DFT results

1. orthorhombic FeAs4 in C2221, nitrogen replacing arsenic, 8c position, (x, y, z) = (0.22, 0.48, 0.7): r²SCAN with HSE06 band edges zero phonon line (electron capture at charge +1) 0.77 eV, relaxation energy (electron capture at charge +1) 0.17 eV, mean phonon energy (electron capture at charge +1) 25 meV, lower bound on the Huang Rhys factor (electron capture at charge +1) 6.7, classical barrier to nonradiative capture (electron capture at charge +1) 0.52 eV, emission peak if radiative (electron capture at charge +1) 0.60 eV
2. film of Sb3Sc on a-HfO2: r²SCAN with HSE06 band edges (remark: a learned potential made the glass; doubtful) hole barrier 4.145 eV
3. lapieite (CuNiSbS3), tellurium replacing antimony: r²SCAN with HSE06 band edges transition level above valence band (+1/0) 1.23 eV, transition level below conduction band (+1/0) 0.19 eV
4. monoclinic PdSiTe4 in C2/m: r²SCAN+rVV10 bulk modulus 45 GPa